DFT results

C15H17N3OS in P-1 / HSE06 / calculated minimum direct band gap 3.40 eV / calculated band gap with SOC 3.39 eV
Sr2MnSn2O8 in C2/m / r2SCAN+U / formation energy relative to the convex hull 26 meV per atom / crystal density 5.44 g cm⁻³ / formation energy per atom including spin-orbit coupling -2.394 eV per atom
RbCsMgBrCl3 in I4mm / PET-OMAD-S (machine-learned potential) (remark: without LO-TO splitting) / highest phonon wavenumber at q = 0 (without LO–TO splitting) 260 1/cm
orthorhombic Th4Sb3Te in #65 / r²SCAN / crystal density 9.16 g cm⁻³ / signed distance to the hull of all other phases (positive above) 12 meV per atom / cohesive energy (E_coh) 5.33 eV per atom / density of states at the Fermi energy 0.79 per eV per atom
cubic LiCu2Al in #225 / r²SCAN / magnetization M 0.00 μ_B/atom
rhombohedral Sr2NI (0001) with a hexagonal TaSi2 (0001) overlayer / r2SCAN+rVV10 / shortest interatomic distance across the interface 2.92 Å / interface dipole barrier 0.543 eV
elpasolite Rb2NaGdF6 / r²SCAN / formation energy relative to the convex hull 23 meV per atom / cohesive energy (E_coh) 4.71 eV per atom / crystal density 4.37 g cm⁻³
monoclinic Sr3UZr2N6 in #12, evaluated at temperature T = 300 K / r²SCAN / median free path of the heat carriers 41 nm / median velocity of the phonons responsible for heat conduction 3.2 km s⁻¹ / median lifetime of the phonons responsible for heat conduction 12 ps
monoclinic As2Se3 in #12, n-type conduction / HSE06 with spin–orbit coupling / S at carrier concentration 1e+18 cm⁻³ and T = 900 K -534 μV K⁻¹ / S at carrier concentration 1e+19 cm⁻³ and T = 900 K -370 μV K⁻¹ / S at carrier concentration 1e+20 cm⁻³ and T = 900 K -191 μV K⁻¹ / S at carrier concentration 1e+21 cm⁻³ and T = 900 K -89 μV K⁻¹
Ba2AuAs in Fm-3m / GAM / calculated band gap 0.40 eV
triclinic PtSc6I10 in #2 / r2SCAN+rVV10 / calculated min. direct gap (incl. SOC) 0.81 eV
triclinic PdAu3Zn in #2 / r²SCAN / Fermi-level DOS including spin-orbit effects 0.31 per eV per atom
tetragonal ScMg14Zr in #123 / r²SCAN / ħω_p (intraband, unscreened) 3.67 eV / minimum Drude plasma frequency over polarization directions 3.30 eV / lowest plasmon energy ħω_pl 11.45 eV / plasmonic FOM (−Re ε/Im ε) at 633 nm 0.90 / solar energy absorption of an opaque layer 28 % / luminous transmittance T_lum for a 10 nm thin film 22 %
monoclinic LiLaO2 in #14, n-type conduction / r2SCAN with spin–orbit coupling / max. power factor/τ (T = 300 K) 9.2 ×10¹⁰ W/(m K² s) / max. power factor/τ (T = 600 K) 26 ×10¹⁰ W/(m K² s) / max. power factor/τ (T = 900 K) 36 ×10¹⁰ W/(m K² s)
tetragonal Hf3Pt4Bi2Sb2 in #121 / r²SCAN / electron effective mass for density of states calculations 0.34 m0 / electron effective density of states (Nc) at 300 K 5e+18 per cm³ / energy offset of the second conduction band from the first 0.54 eV / effective mass (holes) 0.39 m0 / m_h* (DOS) 1.4 m0 / VB effective density of states at 300 K 4.2e+19 per cm³
orthorhombic WRhIr2 in #40 / r²SCAN / 5d-projected local density of states at the Fermi level per eV per tungsten atom 0.49 / 4d-projected local density of states at the Fermi level per eV per rhodium atom 0.67 / 5d-projected local density of states at the Fermi level per eV per iridium atom 0.51